First-principles data

compound & symmetry & method & result \\
\hline
Sb2TaMoO8 & I-4 & PBE & volume of the conventional unit cell (24 atoms) 315.9 Å³ \\
triclinic AgGaP$_{2}$Se$_{5}$S & P1 & HSE06+D3(BJ) & volume of the conventional unit cell 219.5 Å³; number of formula units Z 1; volume per atom 21.95 Å³ \\
Sc4ZrO & R-3m & r2SCAN & volume of the conventional unit cell (hexagonal axes, 18 atoms) 356.4 Å³ \\
orthorhombic Si$_{2}$B$_{2}$O$_{7}$ & Pmn2$_{1}$ & r2SCAN & volume of the conventional unit cell 247.5 Å³; number of atoms in the cell 22 \\
cubic ScZrRh$_{2}$ & Fm$\bar{3}$m & SevenNet-l3i5 (machine-learned potential) & volume of the conventional unit cell 280.9 Å³; number of atoms in the cell 16; volume per atom 17.56 Å³ \\
monoclinic CaAl$_{2}$O$_{4}$ (calcium monoaluminate) & C2 & r2SCAN & volume of the conventional unit cell (28 atoms) 360.1 Å³; volume per atom 12.86 Å³ \\
tetragonal Ag$_{2}$CdGeTe$_{4}$ & I$\bar{4}$2m & HSE06 & volume of the conventional unit cell (16 atoms) 518.6 Å³ \\
CoFeB & Ima2 & PBEsol & volume of the conventional unit cell (12 atoms) 102.6 Å³ \\
orthorhombic K$_{2}$HgBr$_{4}$ (potassium tetrabromomercurate(II)) & Pbam & r2SCAN+rVV10 & volume of the conventional unit cell (14 atoms) 457.8 Å³ \\
orthorhombic ordered SnSe$_{0.5}$Te$_{0.5}$ & Pmn2$_{1}$ & r2SCAN+rVV10 & volume of the conventional unit cell (8 atoms) 238.8 Å³; volume per atom 29.84 Å³ \\
orthorhombic Si(NH$_{3}$)$_{2}$F$_{4}$·2NH$_{3}$ & Cmce & r2SCAN+rVV10 & volume of the conventional unit cell (Z = 4) 714.8 Å³ \\
SnSiGe2 & P-4m2 & LDA & volume of the conventional unit cell 96.23 Å³; number of formula units Z 1 \\
rhombohedral C$_{3}$Si$_{5}$ & R3m & PBEsol & volume of the conventional unit cell (hexagonal axes, 24 atoms) 291.5 Å³; volume per atom 12.15 Å³ \\
rock-salt aluminium arsenide & - & RPBE & volume of the conventional unit cell 152.5 Å³; number of atoms in the cell 8 \\
orthorhombic HfTiCu$_{4}$ & Cmmm & r2SCAN & volume of the conventional unit cell 168.8 Å³; number of formula units Z 2 \\
NiAs-type aluminium phosphide & P6$_{3}$/mmc & PBEsol & volume of the conventional unit cell (4 atoms) 63.57 Å³ \\
trigonal Ba$_{2}$Ga$_{3}$SnH$_{3}$ & P3m1 & PBE & volume of the conventional unit cell (9 atoms) 187.2 Å³ \\
cubic VIr$_{3}$ & Pm$\bar{3}$m & r2SCAN+rVV10 & volume of the conventional unit cell 55.31 Å³; number of formula units Z 1; volume per atom 13.83 Å³ \\
orthorhombic Ba$_{2}$SnF$_{6}$ & Immm & WC & volume of the conventional unit cell (18 atoms) 331.8 Å³ \\
cubic TiMnRhSn & F$\bar{4}$3m & PET-OMat-S (machine-learned potential) & volume of the conventional unit cell (16 atoms) 240.3 Å³ \\
RuPS & P21/c & PBEsol & volume of the conventional unit cell (Z = 4) 176.4 Å³ \\
tetragonal NiGa$_{5}$ & I4/mcm & r2SCAN & volume of the conventional unit cell 378.2 Å³; number of formula units Z 4 \\
trigonal Ti$_{4}$Si$_{2}$CN & P$\bar{3}$m1 & r2SCAN & volume of the conventional unit cell (8 atoms) 100.4 Å³ \\
rhombohedral CdHgAsI & R3m & LDA & volume of the conventional unit cell (hexagonal axes) 379.5 Å³; number of atoms in the cell 12 \\